Formula, Symmetry, Case, Method, Result, measured
Ca2IrAu, #123, -, r2SCAN, E_f -0.53 eV/atom, -
W2ReSi2, #127, -, r2SCAN, E_f 0.04 eV/atom, -
wurtzite aluminum nitride, #186, (0001)-plane biaxial strain: -2%, MEAM (force field), elastic strain energy 9.847 meV atom⁻¹; average in-plane stress (σ_xx + σ_yy)/2 (tensile > 0) -7.779 GPa, -
mercuric chloride (HgCl2), #62, -, r2SCAN+rVV10, E_f -0.84 eV/atom, formation enthalpy -230.1 kJ/mol (298.15 K)
Ti2VPt, #225, -, LDA, density of states N(E) averaged over approximately E_F ± 0.4 eV 1.033 states/eV per atom; largest single-site spin moment (m_max) 0.000 Bohr magnetons, -
Rb2TlInH4, #38, -, r2SCAN, calculated minimum direct band gap 0.76 eV; calculated E_g (with SOC) 0.79 eV, -
Rb3NiS3, #12, -, r2SCAN, maximum local magnetic moment 1.47 Bohr magnetons; magnetic polarization J 0.00 T; magnetic energy difference ΔE = E_other − E_FM (lowest-energy other order) -75 meV per magnetic atom, -
Ta2NbN3, P-6m2, -, PBEsol, E_f -1.33 eV/atom, -
TaVO5, #25, +3% [010]/[001] shear strain, PBE, hole conductivity effective mass (directional harmonic mean) 2.823 m_e; elastic strain energy 2.039 meV atom⁻¹; τ_shear 1.627 GPa, -
LaCoO3, R-3c, -, r2SCAN+U, calculated band gap E_g 1.65 eV, band gap 0.3 eV
SiSSe, #156, +2.25% [1-100]/[0001] shear strain, r2SCAN+D3(BJ)-ATM, static dielectric constant κ 11.9, -
Zr2SnO5, P21/c, -, r2SCAN, crystal density 5.78 g/cm^3; cohesive energy of the solid 6.74 eV/atom, -
Cd3Mn5O12, #1, -, PBE, crystal density 5.95 g/cm^3; formation energy with respect to competing phases 42 meV atom⁻¹; cohesive energy of the solid 4.45 eV/atom, -
"Si:Ga (N_Ga = 10^17.15 cm⁻³, T_growth = 600 °C)", -, -, "HSE (25% exact exchange in Si, 33% in Ge) defect energies with mass action", log10 of the free hole concentration p in cm⁻³ 17.10, -
YAlTeO6, P312, -, "PBEsol, quasi-harmonic to first order", "PBEsol coefficient of linear thermal expansion (CLTE) at 300 K, averaged over the three axes 5.1 ppm/K; average α_L (PBEsol, 300–1000 K) 6.5 ppm/K; thermodynamic Gruneisen parameter γ_th from PBEsol at T = 300 K 0.92; axial thermal expansivity α_a at T = 300 K using the PBEsol functional 4.7 ppm/K; PBEsol linear thermal expansion coefficient along the b axis at 300 K 4.7 ppm/K; CTE ∥ c at 300 K (PBEsol) 5.8 ppm/K", -
CoPt2IrO6, #74, -, r2SCAN+U, magnetic moment 0.24 μB per atom, -
Ti2FeGa8, P4/mmm, -, r2SCAN, bulk modulus K 108 GPa, -
SrSb2O2(CO3)2, #37, -, r2SCAN, magnetic moment 0.00 μB per atom, -
Sr2PdTiO6, #12, -, HSE06, calculated minimum direct band gap 2.37 eV, -
Ag3CuF6, #14, -, r2SCAN+rVV10, magnetic moment 0.00 μB per atom, -
Ca3SnS4, #31, -, r2SCAN, crystal density 3.21 g/cm^3; formation energy with respect to competing phases 33 meV atom⁻¹; cohesive energy of the solid 4.60 eV/atom, -
LiBaAs, #187, external pressure of 1 GPa, r2SCAN, average volume per atom 26.5 A^3/atom, -
Pb3Au2O5F2, #139, -, HSE06, calculated band gap E_g 0.00 eV, -
MnFe2As, #225, -, PBE, average volume per atom 11.6 A^3/atom, -